First-principles data

Within r2SCAN+rVV10, ErNi2P2 in I4/mmm, No. 139 is found to have a unit-cell volume (Z = 2) of 135.2 Å³.
ZrAuCd4 in P6/mmm, No. 191 was studied in DFT-HSE06, where its cell volume equals 123.5 Å³ and its number of atoms in the cell equals 6.
Within DFT (LDA), Gd(NO3)(OH)2 in P21, No. 4 is found to have a unit cell volume (18 atoms) of 166.3 Å³.
Al2SeS in P-6m2, No. 187 was studied in MACE-MPA-0+D3(BJ) (machine-learned potential), where its conventional cell volume equals 191.0 Å³ and its number of formula units Z equals 2.
Within DFT-r2SCAN, perovskite yttrium orthoscandate is found to have a cell volume (Z = 4) of 245.0 Å³.
defect chalcopyrite mercury indium selenide was studied in DFT-PBE, where its cell volume V equals 427.1 Å³, its number of formula units Z equals 2 and its volume per atom equals 30.51 Å³.
Within PBEsol+D3, CdZnAsI in R3m, No. 160 is found to have a cell volume (hexagonal axes) of 335.7 Å³ and a number of atoms in the cell of 12.
ZrTi3C4 in R-3m, No. 166 was studied in DFT-r2SCAN, where its conventional cell volume (hexagonal axes) equals 261.1 Å³ and its number of formula units Z equals 3.
FeGa3 (iron trigallide) in P42/mnm, No. 136 was studied in DFT-r2SCAN, where its volume of the conventional unit cell equals 248.5 Å³, its number of atoms in the cell equals 16 and its volume per atom equals 15.53 Å³.
Ca2CuAuN in P4/mmm, No. 123 was studied in DFT (LDA), where its unit-cell volume equals 86.31 Å³, its number of atoms in the cell equals 5 and its volume per atom equals 17.26 Å³.
Within DFT-HSE06, Ge2SnTe2S2 in Cm is found to have a unit-cell volume of 369.1 Å³ and a number of atoms in the cell of 14.
Within MS-PBEl, Mn3Sn in Pm-3m (remark: not the ground state) is found to have a unit-cell volume of 60.55 Å³, a number of formula units Z of 1 and a volume per atom of 15.14 Å³.
Sr5Ge3 in I4/mcm, No. 140 was studied in DFT-r2SCAN, where its cell volume V equals 1052 Å³, its number of formula units Z equals 4 and its volume per atom equals 32.87 Å³.
Within DFT-PBEsol, GdN (gadolinium(III) nitride) in Fm-3m, No. 225 is found to have a cell volume of 119.4 Å³ and a number of formula units Z of 4.
Within DFT-r2SCAN, Li3Ni4CoO8 in C2/m, No. 12 is found to have a unit-cell volume of 270.1 Å³ and a number of formula units Z of 2.
YMnCo4 in P6/mmm, No. 191 was studied in DFT-r2SCAN, where its unit-cell volume (Z = 2) equals 172.0 Å³ and its volume per atom equals 14.33 Å³.
AcPtP in P63/mmc, No. 194 was studied in DFT-HSE06, where its unit cell volume (Z = 2) equals 135.1 Å³.
Within DFT-r2SCAN, NdNi4Si in Cmmm, No. 65 is found to have a cell volume V (Z = 2) of 165.8 Å³ and a volume per atom of 13.82 Å³.
Within DFT-PBEsol, InAlO3 in R32, No. 155 is found to have a volume of the conventional unit cell (hexagonal axes, Z = 6) of 316.8 Å³.
Within MACE-MPA-0 (machine-learned potential), α-NbO2 in I41/a is found to have a cell volume (Z = 32) of 1174 Å³ and a volume per atom of 12.23 Å³.
Rb2TaSbO6 in C2/m was studied in DFT-PBEsol, where its cell volume (Z = 4) equals 662.4 Å³.
InB2Sb3 in Imm2 was studied in DFT-PBE, where its unit-cell volume equals 275.7 Å³ and its number of formula units Z equals 2.
MnZn7O8 in P3m1, No. 156 was studied in PBE+U, where its unit-cell volume (Z = 1) equals 201.9 Å³.
FePdBr6 in C2/m was studied in r2SCAN+U+rVV10, where its volume of the unit cell (16 atoms) equals 417.3 Å³.